Task: estimate the r2SCAN meta-GGA result for monoclinic Ga$_{5}$Au (C2/m, #12).
Answer: Au 5d contribution to N(E$_{F}$) in states per eV per Au atom 0.095, Ga 4s contribution to N(E$_{F}$) in states per eV per Ga atom 0.10 and Ga 4p contribution to N(E$_{F}$) in states per eV per Ga atom 0.22

Task: estimate the evGW@r²SCAN result for AgHg2AlSe4 (I-42m).
Answer: calculated direct gap E$_{g}$,dir 0.964 eV